Ir₆RuNi (P4/mmm, no. 123), 193Ir Mössbauer spectrum; r2SCAN; ⟨δ⟩ relative to Ir metal: 0.38 mm/s
Ir₄RuSc₅ (P4/mmm, no. 123), 193Ir Mössbauer spectrum; r2SCAN; ⟨δ⟩ relative to Ir metal: 1.10 mm/s
SrY2Ir9 (R-3m), 193Ir Mössbauer spectrum; r2SCAN; ⟨δ⟩ relative to Ir metal: 0.91 mm/s
ZnIr₆Rh₅ (Immm, no. 71), 193Ir Mössbauer spectrum; r2SCAN; ⟨δ⟩ relative to Ir metal: 0.34 mm/s
Ir (R3̄m, no. 166), 193Ir Mössbauer spectrum; r2SCAN; ⟨δ⟩ relative to Ir metal: -0.03 mm/s